Mg₂S₃SeZn₂ (Pm) | DFT-LDA | unit cell volume: 168.3 Å³ | number of formula units Z: 1 | volume per atom: 21.03 Å³
Ge₂S₅Sc₂ (P3̄m1) | rev-vdW-DF2 | unit cell volume (Z = 1): 186.0 Å³
BiNpTe (P4/nmm) | r2SCAN+rVV10 | unit cell volume (6 atoms): 183.7 Å³
CaSrTl (Pnma) | r²SCAN | unit cell volume: 430.9 Å³ | number of formula units Z: 4
B₆GdNi₁₂ (R3̄m) | r²SCAN | unit cell volume (hexagonal axes, Z = 3): 564.3 Å³ | volume per atom: 9.900 Å³
Cs2AgMgF6 (P4/mmm) | r²SCAN | unit cell volume (10 atoms): 161.5 Å³
In2Bi (P63/mmc) | r²SCAN | unit cell volume: 173.6 Å³ | number of formula units Z: 2
TaNb6P7 (P-6m2) | PET-MAD-S 1.6 (machine-learned potential) | unit cell volume: 223.0 Å³ | number of atoms in the cell: 14
Sn₃SrZn₄ (P4/mmm) | r²SCAN | unit cell volume: 187.5 Å³ | number of atoms in the cell: 8
LiHSe (Amm2) | r2SCAN+rVV10 | unit cell volume: 106.0 Å³ | number of atoms in the cell: 6
lithium gallium oxide (Pna2₁) | r2SCAN+rVV10 | unit cell volume (Z = 4): 169.8 Å³
Bi₂LaMg₂ (P3̄m1) | r2SCAN+rVV10 | unit cell volume (5 atoms): 152.4 Å³ | volume per atom: 30.48 Å³
Be₂H₂O₁₂S₃ (P1) | GGA-PBE | unit cell volume (Z = 1): 242.4 Å³
AgGeTe₃Tl (Cc) | r²SCAN | unit cell volume (Z = 4): 844.1 Å³
C₉H₅ClN₂OS (P1̄) | r2SCAN+rVV10 | unit cell volume: 445.4 Å³ | number of atoms in the cell: 38 | volume per atom: 11.72 Å³
InLa₃Sn₆ (Cmmm) | r²SCAN | unit cell volume (Z = 2): 575.6 Å³